[MACE-MPA-0 (machine-learned potential)] MgCdHg₂Te₄ [P4̄2m]: formation energy = -0.43 eV per atom